First-principles data

We ran r2SCAN+DMFT on the frontier bands at 600 K on lithium rhodate(IV) (space group C2/m) (bands: r2scan, kelvin: 600) and found that its instantaneous on-site magnetic moment along a single axis from dynamical mean-field theory applied to the frontier bands is 1 μ_B.